LaNb3O9 (space group C2)
functional: DFT-r2SCAN
mean atoms-in-molecules (AIM) basin volume for La: 17.1 Å³
mean atoms-in-molecules (AIM) basin volume for Nb: 9.1 Å³
mean atoms-in-molecules (AIM) basin volume for O: 14.9 Å³

UFe3B2 (space group P6/mmm), (0001) surface, ending in half a plane of Fe over UB2
functional: DFT-r2SCAN
work function φ: 3.82 eV

Mg4B6O13 (space group I-43m), N_O defect
functional: the study of a defect (r2SCAN, against HSE06's band edges)
E_f(defect) at E_F = (E_V + E_C)/2 for the most favorable chemical potentials: 2.66 eV

La8Ge3Se5 (space group R-3m), (01-12) surface, ending in La4GeSe3 over La4Ge2Se2
functional: r2SCAN+rVV10
work function φ: 2.85 eV

MnIn2IO8 (space group Cmmm)
functional: r2SCAN shifted to the HSE06 gap
n(0): 2.02
high-frequency relative permittivity: 4.09
589 nm refractive index: 2.08
static electronic birefringence: 0.171
589 nm birefringence: 0.189
direct-transition absorption onset at α = 1 × 10⁴ cm⁻¹: 3.53 eV

ordered Ba0.5Sr0.5AgAs (space group P-3m1)
functional: r2SCAN with spin–orbit coupling
remark: The undoped crystal's own electrons and holes change the coefficient by 10 μV/K or more up to 10¹⁸ per cm³ at 600 K and up to 10¹⁹ at 900 K, and the second set's often at heavier doping and lower temperature too. Those values hang on the gap, and on giving electrons and holes the same relaxation time. r2SCAN usually makes a gap too narrow. HSE06 gives these bands a gap of 0.52 eV
intrinsic electrical conductivity divided by the relaxation time at 300 K: 0.0037 ×10¹⁸ per Ω m s
intrinsic electrical conductivity divided by the relaxation time at 600 K: 0.18 ×10¹⁸ per Ω m s
intrinsic electrical conductivity divided by the relaxation time at 900 K: 1.1 ×10¹⁸ per Ω m s

Ca2Mg2As3 (space group C2/m)
functional: DFT-r2SCAN
smallest arsenic–arsenic separation d_min: 2.52 angstrom
closest Mg–As contact distance: 2.60 angstrom
closest Ca–As contact distance: 2.96 angstrom

Zn3BeTe4 (space group I-42m), Te_i defect
functional: r2SCAN+rVV10 with HSE06 band edges
remark: further charges may be stable
photoluminescence linewidth at 300 K for recombination of a valence-band hole with the defect in charge state -2: 0.50 eV

ordered In0.5Ga0.25Al0.25Sb (space group Pm)
functional: PET-OMat-S (machine-learned potential)
isotropic shear modulus μ (Hill approximation): 21.21 GPa
Young's modulus E in the Hill approximation: 54.37 GPa
VRH Poisson's ratio: 0.282
Vickers hardness H_V from an empirical formula: 3.203 GPa
longitudinal sound speed in the polycrystalline material: 3.709 km s⁻¹
polycrystalline transverse sound velocity: 2.045 km s⁻¹

Ba3YSe4 (space group Cmmm)
functional: r2SCAN+rVV10
volume: 32.1 Å3/atom

Ca3Rh7Zn2 (space group R-3m)
functional: DFT-r2SCAN
lightness in the CIE L*a*b* color space: 85
CIELAB red-green coordinate a*: 2
CIELAB b*: 2
chroma C*: 3

Al6P2As3Sb (space group P3m1)
functional: PET-MAD-S 1.6 (machine-learned potential)
lowest q = 0 optical phonon frequency ν_opt (minus sign if imaginary): 43.02 cm⁻¹
average κ_L at 300 K: 32.56 W/m-K
κ_L (⊥ c, 300 K): 40.63 W/m-K
lattice thermal conductivity in the c direction at 300 K: 16.40 W/m-K
mean κ_lat of the monoisotopic crystal at T = 300 K: 32.74 W/m-K